Calculated properties

crystal; symmetry; case; method; electronic heat capacity coefficient γ [mJ/(mol K²)]; experiment
SnCoRu2; F-43m, #216; in the Fe2CoSn lattice; PBEsol+DMFT; 61.68; -
PdLaGeN; P4/nmm, #129; -; PBEsol+DMFT; 3.936; -
GaAl2Ni3Fe3Ta3; Imm2, #44; -; PBEsol+DMFT; 43.91; -
SnNiCo; P-62m, #189; -; PBEsol+DMFT; 10.281; -
Nb3Cu4; I4/mmm; -; PBEsol+DMFT; 10.381; -
L12 Pd3Pt; Pm-3m, #221; ε_biax = -3% in the (001) plane; PBEsol+DMFT; 16.804; -
Ru6MnTa; P4/mmm, #123; -; PBEsol+DMFT; 36.120; -
SnNiPtSc; F-43m, #216; -; PBEsol+DMFT; 6.536; -
VHf2S4Se2; P3m1, #156; in the Mo2VS4Se2 lattice; PBEsol+DMFT; 13.725; -
Mo2PtSe4Te2; P-6m2, #187; -; PBEsol+DMFT; 6.336; -
Co2HfGe2; I4/mmm; -; PBEsol+DMFT; 9.940; -
body-centered cubic V; -; body-centred cubic before optimization; PBEsol+DMFT; 5.602; Sommerfeld coefficient 9.26 mJ/(mol K²) (low-temperature calorimetry)
FeHfGe; P6_3/mmc, #194; -; PBEsol+DMFT; 11.352; -
AlInTiSc; I4/mmm, #139; in the ZrScInAl lattice; PBEsol+DMFT; 29.616; -
Ta2W2Nb; I4mm; -; PBEsol+DMFT; 10.625; -
InTi3; I4/mmm, #139; -; PBEsol+DMFT; 10.156; -
TiS2; P6_3/mmc, #194; -; PBEsol+DMFT; 0.795; TiS2 (P-3m1): Sommerfeld coefficient 0.81 mJ/(mol K²) (powder, low-temperature heat capacity)
Al6Ni; R-3, #148; (10-10) surface plane, thickness t = 10.5 Å; PBEsol+DMFT; 6.930; -
ZrNi2Sb2; I4/mmm; -; PBEsol+DMFT; 6.745; -
hexagonal Cr2N; -; -2.4% uniaxial strain parallel to [0001]; PBEsol+DMFT; 11.619; -
A15 Nb3Ge; -; -; PBEsol+DMFT; 17.600; Sommerfeld coefficient 30.4 mJ/(mol K²) (A15)
CuRh2Hf; P4/mmm, #123; -; PBEsol+DMFT; 9.696; -
VTiN2; R-3m, #166; +2.4% uniaxial strain parallel to [11-20]; PBEsol+DMFT; 9.304; -
Ni3Pd3Co; R3m, #160; -; PBEsol+DMFT; 102.62; -
CrVNb4C2N4; Cm, #8; -; PBEsol+DMFT; 15.22; -
Pt2Ni3Co3; Pmmm, #47; -; PBEsol+DMFT; 167.36; -
RuCu8; I4/mmm; on the lattice of RuNi8; PBEsol+DMFT; 15.750; -
Cu8Ni; I4/mmm, #139; -; PBEsol+DMFT; 7.983; -
Al2Ru5; R-3m, #166; in the Fe5Al2 lattice; PBEsol+DMFT; 33.432; -
LaY2Ni9; R-3m; -; PBEsol+DMFT; 50.94; -
Ta4Mn; P-1; -; PBEsol+DMFT; 10.510; -
FeGaAl; I4mm; at 6 GPa; PBEsol+DMFT; 1.176; -